PaAc₂Rb₂Se₆ (space group C2/m)
functional: r2SCAN+rVV10 shifted to the HSE06 gap
refractive index in the long-wavelength limit: 2.08
electronic contribution to the dielectric constant: 4.33
n at 589 nm: 2.18
birefringence in the long-wavelength limit: 0.142
optical anisotropy Δn (589 nm): 0.188
threshold energy for direct absorption of 1 per micrometer: 2.41 eV

bismuth selenide (Bi₂Se₃) (space group C2/m)
functional: r2SCAN+rVV10 shifted to the HSE06 gap
refractive index in the long-wavelength limit: 3.78
electronic contribution to the dielectric constant: 14.3
n at 589 nm: 5.00
birefringence in the long-wavelength limit: 0.243
optical anisotropy Δn (589 nm): 0.841
threshold energy for direct absorption of 1 per micrometer: 1.49 eV
lab value: Bi2Se3 (phase not stated): electronic permittivity 29 (in the basal plane, 15 K, infrared reflectance)

Np₂UNa₃N₆ (space group C2/m)
functional: r2SCAN shifted to the HSE06 gap
refractive index in the long-wavelength limit: 3.39
electronic contribution to the dielectric constant: 11.5
n at 589 nm: 2.25
birefringence in the long-wavelength limit: 1.882
optical anisotropy Δn (589 nm): 0.341
threshold energy for direct absorption of 1 per micrometer: 0.79 eV

PbRb₄O₄ (space group P1̄)
functional: r2SCAN shifted to the HSE06 gap
refractive index in the long-wavelength limit: 1.76
electronic contribution to the dielectric constant: 3.11
n at 589 nm: 1.83
birefringence in the long-wavelength limit: 0.044
optical anisotropy Δn (589 nm): 0.048
Vd: 14

RbNa2PuI6 (space group R3)
functional: r2SCAN+rVV10 shifted to the HSE06 gap
refractive index in the long-wavelength limit: 1.80
electronic contribution to the dielectric constant: 3.25
n at 589 nm: 1.84
birefringence in the long-wavelength limit: 0.008
optical anisotropy Δn (589 nm): 0.009
Vd: 27

HfY₃Na₃S₈ (space group R3̄m)
functional: r2SCAN shifted to the HSE06 gap
refractive index in the long-wavelength limit: 2.25
electronic contribution to the dielectric constant: 5.07
n at 589 nm: 2.37
birefringence in the long-wavelength limit: 0.155
optical anisotropy Δn (589 nm): 0.197
Vd: 13

Sn₂Sr₅P₆ (space group Pbam)
functional: r2SCAN+rVV10 shifted to the HSE06 gap
refractive index in the long-wavelength limit: 2.95
electronic contribution to the dielectric constant: 8.71
n at 589 nm: 3.38
birefringence in the long-wavelength limit: 0.090
optical anisotropy Δn (589 nm): 0.074
threshold energy for direct absorption of 1 per micrometer: 1.30 eV

C₈H₅CuN₇O₂ (space group P1̄)
functional: r2SCAN+rVV10 shifted to the HSE06 gap
refractive index in the long-wavelength limit: 1.79
electronic contribution to the dielectric constant: 3.20
n at 589 nm: 1.83
birefringence in the long-wavelength limit: 0.338
optical anisotropy Δn (589 nm): 0.366
Vd: 26

MgBa₂F₆ (space group I4/mmm)
functional: r2SCAN shifted to the HSE06 gap
refractive index in the long-wavelength limit: 1.53
electronic contribution to the dielectric constant: 2.35
n at 589 nm: 1.54
birefringence in the long-wavelength limit: 0.003
optical anisotropy Δn (589 nm): 0.003
Vd: 97

Li₂FeCO₇P (space group P1̄)
functional: r2SCAN+U shifted to the HSE06 gap
refractive index in the long-wavelength limit: 1.70
electronic contribution to the dielectric constant: 2.88
n at 589 nm: 1.73
birefringence in the long-wavelength limit: 0.126
optical anisotropy Δn (589 nm): 0.140
Vd: 27

AlCoCl₆ (space group C2)
functional: r2SCAN+U+rVV10 shifted to the HSE06 gap
refractive index in the long-wavelength limit: 1.99
electronic contribution to the dielectric constant: 3.98
n at 589 nm: 2.08
birefringence in the long-wavelength limit: 0.091
optical anisotropy Δn (589 nm): 0.117
Vd: 14

C₂H₆N₂O (space group P2₁/c)
functional: r2SCAN+rVV10 shifted to the HSE06 gap
refractive index in the long-wavelength limit: 1.61
electronic contribution to the dielectric constant: 2.60
n at 589 nm: 1.63
birefringence in the long-wavelength limit: 0.149
optical anisotropy Δn (589 nm): 0.156
Vd: 54

RaS (space group Fm-3m)
functional: r2SCAN+rVV10 shifted to the HSE06 gap
refractive index in the long-wavelength limit: 2.08
electronic contribution to the dielectric constant: 4.33
n at 589 nm: 2.17
Vd: 16
threshold energy for direct absorption of 1 per micrometer: 3.31 eV
calculated absorption onset relative to the band gap: 0.00 eV